DFT results

Q: What does r²SCAN give for Ag5Y4Ca (P4/mmm)?
A: The E_hull is 6 meV/atom, the E_coh is 3.61 eV per atom, the electronic DOS g(EF) is 0.60 per eV per atom, the bare Sommerfeld coefficient is 14.1 mJ/(mol K²) and the crystal density is 6.44 g/cm³.

Q: What does r²SCAN give for Zn4Au3Rh2 (P-3m1)?
A: The E_hull is 59 meV/atom, the E_coh is 3.31 eV per atom, the electronic DOS g(EF) is 0.23 per eV per atom, the bare Sommerfeld coefficient is 4.95 mJ/(mol K²), the crystal density is 13.25 g/cm³ and the formation energy with SOC is -0.312 eV per atom.

Task: estimate the r²SCAN result for Ga2RhLaSi (Imm2).
Answer: E_hull 98 meV/atom, E_coh 4.71 eV per atom, electronic DOS g(EF) 0.43 per eV per atom, bare Sommerfeld coefficient 5.00 mJ/(mol K²) and crystal density 7.31 g/cm³

Q: What does r²SCAN give for GaCu5Y6 (Cmmm)?
A: The E_hull is 32 meV/atom, the E_coh is 4.22 eV per atom, the electronic DOS g(EF) is 0.52 per eV per atom, the bare Sommerfeld coefficient is 14.8 mJ/(mol K²) and the crystal density is 6.03 g/cm³.

Task: estimate the r²SCAN result for CrMn2Tl3S6 (C2/m).
Answer: E_hull 22 meV/atom, E_coh 3.59 eV per atom, electronic DOS g(EF) 0.34 per eV per atom, bare Sommerfeld coefficient 9.7 mJ/(mol K²), crystal density 6.39 g/cm³ and formation energy with SOC -0.727 eV per atom

Q: What does r2SCAN+rVV10 give for PuMgI4 (P2/m)?
A: The E_hull is 45 meV/atom, the E_coh is 3.16 eV per atom, the electronic DOS g(EF) is 0.06 per eV per atom, the bare Sommerfeld coefficient is 0.90 mJ/(mol K²), the crystal density is 5.71 g/cm³ and the formation energy with SOC is -1.202 eV per atom.

Task: estimate the r²SCAN result for W5VTa4 (P4/mmm).
Answer: E_hull 50 meV/atom, E_coh 7.71 eV per atom, electronic DOS g(EF) 0.77 per eV per atom, bare Sommerfeld coefficient 18.3 mJ/(mol K²), crystal density 17.19 g/cm³ and formation energy with SOC -0.073 eV per atom

Q: What does r²SCAN give for PdHf6Ge2 (P-62m)?
A: The E_hull is 89 meV/atom, the E_coh is 6.12 eV per atom, the electronic DOS g(EF) is 0.71 per eV per atom, the bare Sommerfeld coefficient is 15.03 mJ/(mol K²), the crystal density is 12.47 g/cm³ and the formation energy with SOC is -0.563 eV per atom.

Q: What does r²SCAN give for Ru3Sc3BP2 (P-62m)?
A: The E_hull is 0.0 meV/atom, the E_coh is 6.03 eV per atom, the electronic DOS g(EF) is 0.19 per eV per atom, the bare Sommerfeld coefficient is 3.96 mJ/(mol K²) and the crystal density is 6.69 g/cm³.

Q: What does r²SCAN give for Au2RhSr5 (C2/c)?
A: The E_hull is 30 meV/atom, the E_coh is 3.14 eV per atom, the electronic DOS g(EF) is 0.57 per eV per atom, the bare Sommerfeld coefficient is 10.72 mJ/(mol K²), the crystal density is 5.70 g/cm³ and the formation energy with SOC is -0.477 eV per atom.

Task: estimate the r²SCAN result for Au5As (P4/mmm).
Answer: E_hull 136 meV/atom, E_coh 3.21 eV per atom, electronic DOS g(EF) 0.29 per eV per atom, bare Sommerfeld coefficient 4.08 mJ/(mol K²), crystal density 16.41 g/cm³ and formation energy with SOC 0.127 eV per atom

Q: What does r²SCAN give for Sn4Pd15Y (P4/mmm)?
A: The E_hull is 2 meV/atom, the E_coh is 4.51 eV per atom, the electronic DOS g(EF) is 0.13 per eV per atom, the bare Sommerfeld coefficient is 6.2 mJ/(mol K²), the crystal density is 11.04 g/cm³ and the formation energy with SOC is -0.569 eV per atom.

Task: estimate the r²SCAN result for Li4Ba3Sn8 (C2/m).
Answer: E_hull 0.0 meV/atom, E_coh 3.16 eV per atom, electronic DOS g(EF) 0.14 per eV per atom, bare Sommerfeld coefficient 4.8 mJ/(mol K²), crystal density 5.39 g/cm³ and formation energy with SOC -0.591 eV per atom

Task: estimate the r2SCAN+rVV10 result for Bi2Pt2Sr (P4/nmm).
Answer: E_hull 50 meV/atom, E_coh 4.45 eV per atom, electronic DOS g(EF) 0.50 per eV per atom, bare Sommerfeld coefficient 5.90 mJ/(mol K²), crystal density 11.76 g/cm³ and formation energy with SOC -0.497 eV per atom

Task: estimate the r²SCAN result for Nb3Mn2Ru (P4/mmm).
Answer: E_hull 85 meV/atom, E_coh 5.42 eV per atom, electronic DOS g(EF) 0.47 per eV per atom, bare Sommerfeld coefficient 6.66 mJ/(mol K²) and crystal density 9.20 g/cm³

Task: estimate the r²SCAN result for TaTi2Sb (Ama2).
Answer: E_hull 83 meV/atom, E_coh 5.30 eV per atom, electronic DOS g(EF) 0.84 per eV per atom, bare Sommerfeld coefficient 7.92 mJ/(mol K²), crystal density 9.22 g/cm³ and formation energy with SOC -0.330 eV per atom

Task: estimate the r2SCAN+rVV10 result for La2AgAs (Cmcm).
Answer: E_hull 118 meV/atom, E_coh 4.59 eV per atom, electronic DOS g(EF) 0.52 per eV per atom, bare Sommerfeld coefficient 4.92 mJ/(mol K²) and crystal density 6.41 g/cm³

Q: What does r²SCAN give for Mo7Ta (Pmmm)?
A: The E_hull is 5 meV/atom, the E_coh is 5.99 eV per atom, the electronic DOS g(EF) is 0.49 per eV per atom, the bare Sommerfeld coefficient is 9.20 mJ/(mol K²), the crystal density is 11.12 g/cm³ and the formation energy with SOC is -0.069 eV per atom.

Task: estimate the r²SCAN result for Pd3GeSe (Pmc21).
Answer: E_hull 120 meV/atom, E_coh 4.09 eV per atom, electronic DOS g(EF) 0.50 per eV per atom, bare Sommerfeld coefficient 5.85 mJ/(mol K²) and crystal density 8.58 g/cm³

Task: estimate the r²SCAN result for Sc4AsTe3 (I4/mmm).
Answer: E_hull 87 meV/atom, E_coh 4.58 eV per atom, electronic DOS g(EF) 0.49 per eV per atom, bare Sommerfeld coefficient 9.20 mJ/(mol K²), crystal density 5.42 g/cm³ and formation energy with SOC -1.350 eV per atom

Q: What does r²SCAN give for Pt4Rh3Ru (C2/m)?
A: The E_hull is 54 meV/atom, the E_coh is 5.65 eV per atom, the electronic DOS g(EF) is 1.46 per eV per atom, the bare Sommerfeld coefficient is 27.60 mJ/(mol K²), the crystal density is 17.06 g/cm³ and the formation energy with SOC is 0.012 eV per atom.

Task: estimate the r2SCAN+U+rVV10 result for VSnF2 (C2/m).
Answer: E_hull 268 meV/atom, electronic DOS g(EF) 0.17 per eV per atom, bare Sommerfeld coefficient 1.56 mJ/(mol K²), crystal density 4.59 g/cm³ and formation energy with SOC -1.979 eV per atom

Task: estimate the r²SCAN result for Pd4Hf3Mg (P4/mmm).
Answer: E_hull 58 meV/atom, E_coh 5.29 eV per atom, electronic DOS g(EF) 0.74 per eV per atom, bare Sommerfeld coefficient 13.92 mJ/(mol K²), crystal density 11.54 g/cm³ and formation energy with SOC -0.642 eV per atom

Q: What does r2SCAN+U give for Ni2Tl2O5 (P4/mmm)?
A: The E_hull is 255 meV/atom, the electronic DOS g(EF) is 0.29 per eV per atom, the bare Sommerfeld coefficient is 6.03 mJ/(mol K²), the crystal density is 9.24 g/cm³ and the formation energy with SOC is -0.748 eV per atom.

Task: estimate the r²SCAN result for Ga2Zn3Ca2 (C2/m).
Answer: E_hull 70 meV/atom, E_coh 2.41 eV per atom, electronic DOS g(EF) 0.42 per eV per atom, bare Sommerfeld coefficient 6.93 mJ/(mol K²) and crystal density 4.94 g/cm³

Task: estimate the r2SCAN+rVV10 result for BaGe2Te4 (I4/m).
Answer: E_hull 123 meV/atom, E_coh 3.47 eV per atom, electronic DOS g(EF) 0.26 per eV per atom, bare Sommerfeld coefficient 4.20 mJ/(mol K²), crystal density 5.45 g/cm³ and formation energy with SOC -0.552 eV per atom

Q: What does r²SCAN give for Zn5Cu5Ca2 (Pmmm)?
A: The E_hull is 4 meV/atom, the E_coh is 2.80 eV per atom, the electronic DOS g(EF) is 0.36 per eV per atom, the bare Sommerfeld coefficient is 10.1 mJ/(mol K²) and the crystal density is 6.33 g/cm³.

Q: What does r²SCAN give for V6Mn5Si (Immm)?
A: The E_hull is 55 meV/atom, the E_coh is 4.33 eV per atom, the electronic DOS g(EF) is 0.62 per eV per atom, the bare Sommerfeld coefficient is 17.6 mJ/(mol K²) and the crystal density is 6.33 g/cm³.

Task: estimate the r²SCAN result for AuIr2RuLa6 (R3).
Answer: E_hull 67 meV/atom, E_coh 5.36 eV per atom, electronic DOS g(EF) 0.66 per eV per atom, bare Sommerfeld coefficient 15.7 mJ/(mol K²), crystal density 8.15 g/cm³ and formation energy with SOC -0.584 eV per atom

Q: What does r2SCAN+U give for Ni2Fe3Ti(PO4)6 (R3)?
A: The E_hull is 40 meV/atom, the electronic DOS g(EF) is 0.26 per eV per atom, the bare Sommerfeld coefficient is 22.0 mJ/(mol K²) and the crystal density is 3.49 g/cm³.

Task: estimate the r²SCAN result for NbMoFe4 (F-43m).
Answer: E_hull 88 meV/atom, E_coh 5.08 eV per atom, electronic DOS g(EF) 0.66 per eV per atom, bare Sommerfeld coefficient 9.36 mJ/(mol K²) and crystal density 8.56 g/cm³

Task: estimate the r²SCAN result for SnInRh3Se2 (R-3m).
Answer: E_hull 27 meV/atom, E_coh 4.36 eV per atom, electronic DOS g(EF) 0.20 per eV per atom, bare Sommerfeld coefficient 3.36 mJ/(mol K²), crystal density 8.86 g/cm³ and formation energy with SOC -0.490 eV per atom